DFT results

Crystal, Space group, Functional, Result
RbHB₂P₂O₉, "P2₁/c, no. 14", r2SCAN, dE_g/dP 108 meV/GPa; calculated band gap volume deformation potential -3.96 eV; calculated dE_g^dir/d ln V -4.00 eV; bulk modulus 36.8 GPa
AuCo₃Sc₄, "P4/mmm, no. 123", r2SCAN, main component Vzz of the EFG tensor at Sc -0.08 ×10²¹ V/m²; abs(CQ) for Sc 0.409 MHz; highest NQR transition frequency for Sc 0.087 MHz
PuKO₄, "C2/c, no. 15", r2SCAN+U, ΔE_hull 54 meV/atom; theoretical density 6.02 g/cm³
PtFeO₄, "I4₁md, no. 109", r2SCAN+U, "solar absorptance of an opaque sample 71 %; luminous transmittance T_lum for a 10 nm thin film 61 %; mean ε2 over 800–2500 nm (interband only, no Drude term) 10"